Calculated properties

Task: estimate the r2SCAN+rVV10 result for Sr$_{2}$GeAs$_{2}$ (P2$_{1}$/c, no. 14).
Answer: electron effective mass m$_{n}$* (density of states) 1.0 m_e, N$_{c}$ at 300 K 2.6e+19 cm^-3, energy separation to the next conduction band 0.21 eV, valence-band hole effective mass 1.2 m_e, m$_{dh}$* 2.0 m_e and effective DOS N$_{v}$ (T = 300 K) 6.8e+19 cm^-3

Q: What does r²SCAN give for RbCsSiO$_{3}$ (C2/m, no. 12)?
A: The electron effective mass m$_{n}$* (density of states) is 0.41 m_e, the N$_{c}$ at 300 K is 6.6e+18 cm^-3, the energy separation to the next conduction band is 1.42 eV, the valence-band hole effective mass is 13 m_e, the m$_{dh}$* is 12 m_e and the effective DOS N$_{v}$ (T = 300 K) is 1.1e+21 cm^-3.